Calculated properties

r2SCAN+rVV10 gives NpLi$_{2}$K$_{2}$Te$_{4}$ (C2/m) a net magnetic moment μ of 0.00 μ_B/atom.
r2SCAN meta-GGA predicts that AlGa$_{2}$Ti$_{4}$Ge$_{5}$ (I-4m2) has a plasma energy of 2.90 eV, a square root of the mean-square Fermi velocity of 3.28 ×10⁵ m/s, an electrical resistivity times electron MFP of 21.1 ×10⁻¹⁶ Ω m², a lowest free-carrier plasma energy of 1.12 eV, a largest intraband plasma frequency of 3.46 eV and a figure of merit ρλ along the optimal transport axis of 15.0 ×10⁻¹⁶ Ω m².